Computed values

* non-crystalline N40O20Si40, holes trapped by the film itself: DFT-HSE06 (remark: this method failed its lab check in oxides; a learned potential made the glass; often metastable) standard deviation of the thermodynamic transition level ε(+2/+1) with respect to the VBM, over sites 0.58 eV
* CsClF2 (Pnnm): DFT-r2SCAN formation enthalpy -1.8 eV atom⁻¹
* C12H16BrFN2Pd (P-1, no. 2): DFT-HSE06 computed band gap 4.4 eV
* film of magnesium metagermanate (110) on RuAl2(111): r²SCAN+rVV10 work of separation W_sep 1.32 J m-2, shortest interfacial contact distance 1.74 angstrom, interfacial dipole -0.700 eV
* Dy2HfS5 (Pnma), at 300 K: DFT-r2SCAN phonon frequency below which 50% of the heat is carried for a grain size of 100 nm 54 cm-1, phonon frequency below which 90% of the heat is carried for a grain size of 100 nm 129 cm-1
* Ti3ON (C2/m): DFT-r2SCAN mean atomic volume 11 Å³/atom
* P-43m Cu3VSe4(110) on P63/mmc WS2(0001): r²SCAN+rVV10 work of separation W_sep 0.401 J m-2, shortest interfacial contact distance 2.20 angstrom, interfacial dipole 0.388 eV
* AsBaCaMgSb (Cmc21, no. 36), at 300 K: r²SCAN+rVV10 cubic anharmonic force as a percentage of the harmonic force at classical thermal displacements 18, Γ_4ph as a percentage of Γ_total for heat-carrying phonons 6, percentage contribution of tunneling to thermal conductivity 4
* Pd5InAl2 (I4/mmm): DFT-PBEsol G 52 GPa, modulus of elasticity 142 GPa
* intermetallic MnGa4(110) surface (Im-3m, no. 229): DFT-r2SCAN (remark: on (110), N next to Ga, H to Ga and Mn) r2SCAN NH3* dissociation barrier 1.14 eV, r2SCAN NH3(g) dissociative chemisorption barrier 0.61 eV, r2SCAN transition-state energy for NH3 dissociation 0.607 eV
* BrO2SbSr (Cmcm, no. 63): DFT-r2SCAN formation enthalpy -2.2 eV atom⁻¹
* manganese indium aluminum fluoride MnInAlF6 (P312, no. 149): DFT-HSE06 computed minimum direct band gap 5.08 eV
* TiVB2C (R-3m): DFT (LDA) G 244 GPa, modulus of elasticity 578 GPa
* BaMgAsF (P4/nmm), As vacancy, in the growth that favours it most: r²SCAN with HSE06 band edges (remark: further charges may be stable) formation energy (EF = Eg/2) 0.63 eV
* titanium ruthenium oxide TiRu3O8 (Immm, no. 71), (010) facet, terminated by O over O and TiRu3O4: DFT-r2SCAN surface energy γ 1.0 J m-2
* intermetallic SrPd2Al9 (I41/amd, no. 141): DFT-r2SCAN (remark: metallic, and in good metals electrons carry most of the heat) K/μ 2.68, compressional wave velocity 5.66 km/s, sound velocity vT (shear mode) 2.83 km/s, average elastic wave velocity vm 3.17 km/s, Debye temperature 365 K, minimal lattice thermal conductivity (k_min) 0.94 W/mK
* scandium palladium sulfide Sc6Pd2S (P21/c, no. 14): DFT-r2SCAN average Bader volume of Sc 15.5 Å³, average Bader volume of Pd 36.7 Å³, average Bader volume of S 24.2 Å³
* lanthanum zinc germanide LaZn2Ge2 (I4/mmm, no. 139): DFT-r2SCAN bulk modulus K 79 GPa
* niobium nickel silicide Nb6Ni16Si7 (Fm-3m, no. 225): DFT-r2SCAN L* value 80, CIE 1976 a* coordinate 1, color parameter b* 2, chroma C* 2
* Cs2S2SeTi (Cmcm, no. 63): r²SCAN+rVV10 band center ε_3p − E_VBM of occupied S states -1.95 eV
* As3Fe4Si (P63/mmc, no. 194): DFT-r2SCAN largest local moment 2.39 μ_B, saturation magnetisation μ_0M_s 0.01 T, Fermi-level spin polarization magnitude 0.00 %, magnetic energy difference ΔE = E_other − EFM (lowest-energy other order) -89 meV per magnetic atom
* Au8Ag3 (C2/m): DFT-r2SCAN mean atomic volume 17 Å³/atom
* intermetallic Y6Pd4MgGa (I4/mmm, no. 139): AM05 (remark: doubtful: it includes the strain energy of another functional's geometry) formation enthalpy -0.7 eV atom⁻¹
* U2Cm3O10 (Cm, no. 8): r²SCAN+U convex hull distance ΔE_hull 14 meV per atom, ρ 11.35 g/cc